Q: What does rVV10 give for a two-dimensional structure of InS (space group R-3m) (1 layer)?
A: The surface electron affinity χ is 5.00 eV.